| Crystal | Symmetry | Theory | Remark | Result |
|---|---|---|---|---|
| Sr2ZrPbO6 | I4/m | PBE | - | volume of the conventional unit cell (20 atoms) 299.1 Å³ |
| PdGdLiGe | F4̄3m, no. 216 | PBE | - | conventional cell volume 285.0 Å³; number of formula units Z 4; volume per atom 17.81 Å³ |
| Cu₈Ni | I4/mmm, no. 139 | PBEsol | - | volume of the unit cell 201.8 Å³; number of formula units Z 2; volume per atom 11.21 Å³ |
| FeNaCs₂F₆ | Fm3̄m, no. 225 | TPSS | - | unit cell volume 686.0 Å³; number of formula units Z 4; volume per atom 17.15 Å³ |
| delta-tungsten carbide | - | PBE | - | unit cell volume (Z = 1) 21.04 Å³; volume per atom 10.52 Å³ |
| Cs₂GeI₂Cl₄ | I4/mmm, no. 139 | r2SCAN | - | unit cell volume 628.4 Å³; number of formula units Z 2 |
| Na2GaBC2 | P-6m2 | PBEsol | doubtful | unit cell volume 74.69 Å³; number of atoms in the cell 6 |
| Hf2Zr3O10 | I4/mmm | PBEsol | - | conventional cell volume 321.6 Å³; number of formula units Z 2 |
| Hf₂SnS₂Se₄ | C2, no. 5 | rVV10 | - | unit cell volume 459.9 Å³; number of atoms in the cell 18 |
| ScOs2Ga5 | I4/mmm | r2SCAN | - | cell volume V 253.9 Å³; number of formula units Z 2 |
| Zn₂BeMgTe₄ | R3m, no. 160 | LDA+U | - | unit cell volume (hexagonal axes) 639.4 Å³; number of atoms in the cell 24 |
| Pb2Ge3SeTe4 | Imm2 | r2SCAN+rVV10 | - | cell volume 591.1 Å³; number of atoms in the cell 20 |